DFT results

Crystal & Space group & Theory & Result \\
\hline
R-niobia & - & DFT (r2SCAN) & unit cell volume (14 atoms) 196.1 Å³ \\
In₂Au₃Ge & Cmc2₁, No. 36 & DFT (r2SCAN) & cell volume (Z = 4) 504.5 Å³; volume per atom 21.02 Å³ \\
CoMn₄B₂P & I4/mcm, No. 140 & DFT (r2SCAN) & cell volume (32 atoms) 324.8 Å³ \\
CuCo₂Zr & P4/mmm, No. 123 & DFT (r2SCAN) & unit-cell volume 52.20 Å³; number of atoms in the cell 4 \\
ZrYONS & P3m1, No. 156 & DFT (r2SCAN) & volume of the conventional unit cell (5 atoms) 77.05 Å³ \\
Co₄La₂Sb₃As & Amm2, No. 38 & SevenNet-0 (machine-learned potential) & unit cell volume 397.8 Å³; number of formula units Z 2 \\
AuCu3-type Tl₃Y & Pm3̄m, No. 221 & DFT (r2SCAN) & unit cell volume (4 atoms) 106.2 Å³ \\
FeYB₄ & Pbam, No. 55 & DFT (r2SCAN) & unit cell volume 229.9 Å³; number of atoms in the cell 24 \\
In₂La₄CaSrN₂ & I4/mmm, No. 139 & BLYP & conventional cell volume 568.6 Å³; number of formula units Z 2 \\
GaInN₂ & P3m1, No. 156 & PET-OMAD-S+D3(BJ) (machine-learned potential) & unit cell volume 52.75 Å³; number of formula units Z 1 \\
tetragonal rutile stannic oxide & - & HSEsol & unit-cell volume 70.62 Å³; number of atoms in the cell 6 \\
wurtzite zinc(II) oxide & - & DFT-PBE & unit cell volume (Z = 2) 49.41 Å³; volume per atom 12.35 Å³ \\
lutetium orthoarsenate & P4/nbm, No. 125 & DFT-PBEsol & unit-cell volume (12 atoms) 132.4 Å³ \\
Ca₃PBr₂Cl & P4/mmm, No. 123 & vdW-DF2 & unit cell volume (7 atoms) 206.7 Å³ \\
Ca₂Sr₄Ba₃ & C2/m, No. 12 & DFT (r2SCAN) & unit-cell volume (Z = 2) 1019 Å³ \\
Rh₄MnLa₂B₄ & C2/m, No. 12 & MACE-MPA-0 (machine-learned potential) & unit cell volume (Z = 2) 317.3 Å³ \\
germanium monoselenide & Pmmn, No. 59 & r2SCAN+rVV10 & cell volume 530.8 Å³; number of atoms in the cell 20 \\
V₂S₃Te & P3m1, No. 156 & PBE+D3(BJ) & volume of the conventional unit cell 108.7 Å³; number of atoms in the cell 6 \\
AlSi₂C₂N & Cmc2₁, No. 36 & DFT (r2SCAN) & volume of the conventional unit cell 249.1 Å³; number of formula units Z 4 \\
VRuBa₂O₆ & P4/mmm, No. 123 & MACE-MPA-0 (machine-learned potential) & volume of the unit cell (10 atoms) 131.6 Å³; volume per atom 13.16 Å³ \\
Li2AlF5 & P4/mmm & DFT (r2SCAN) & volume of the conventional unit cell 96.52 Å³; number of atoms in the cell 8 \\
Be₁₃Ba & Fm3̄c, No. 226 & DFT (r2SCAN) & unit cell volume 1200 Å³; number of formula units Z 8; volume per atom 10.71 Å³ \\
SbNbAs₂Cl₂ & P6̄m2, No. 187 & PBE+D3(BJ) & volume of the unit cell 124.8 Å³; number of atoms in the cell 6 \\
Al2BNAsP & Cm & DFT-PBEsol & cell volume V 174.1 Å³; number of atoms in the cell 12 \\